Computed values

## La3Mn4CmO12 in Pm
r2SCAN+U results
net magnetic moment: 9 μB per formula unit
net magnetization: 0.43 T
DOS spin polarization at E<sub>F</sub>: 100 %

## CmPSe4 in P-1
r2SCAN+rVV10 results
net magnetic moment: 0.00 μB per formula unit

## CsCuCmS<sub>3</sub> in Cmcm
r2SCAN+rVV10 results
net magnetic moment: 6 μB per formula unit
net magnetization: 0.44 T
DOS spin polarization at E<sub>F</sub>: 100 %